Computed values

r²SCAN run on Ti4Co7Ge6 (space group Im-3m) finished: reflectivity for light of wavelength 450 nm = 52 %, reflectivity for light of wavelength 550 nm = 55 %, reflectivity for light of wavelength 633 nm = 55 %, reflectivity for light of wavelength 650 nm = 55 %
r²SCAN with HSE06 band edges run on SrLaGaO₄ (strontium lanthanum gallate) (space group I4mm, no. 107), antisite Ga on the La sublattice finished: ZPL of the conduction-band-to-defect transition (initial charge state +1) = 3.91 eV, E_rel (e⁻ capture at q = +1) = 1.09 eV, avg. phonon energy (e⁻ capture at q = +1) = 42 meV, lower bound on the Huang–Rhys factor S for electron capture in charge state +1 = 25.9, classical barrier for nonradiative electron capture in the +1 charge state = 1.84 eV, emission peak energy for radiative electron capture in charge state +1 = 2.83 eV
r²SCAN+rVV10 run on amorphous Si65La35 oxide (remark: a learned potential made the glass) finished: harmonic lattice specific heat C_V at 100 K = 0.206 J/(g K), harmonic lattice specific heat C_V at 150 K = 0.303 J/(g K), harmonic lattice specific heat C_V at 200 K = 0.379 J/(g K), harmonic lattice specific heat C_V at 250 K = 0.440 J/(g K), harmonic lattice specific heat C_V at 300 K = 0.489 J/(g K), harmonic lattice specific heat C_V at 400 K = 0.561 J/(g K)
r²SCAN run on As1 Ga1 In1 N1 (11-20) surface (space group R3m, no. 160), t_film = 9.3 Å finished: surface electron affinity χ = 4.57 eV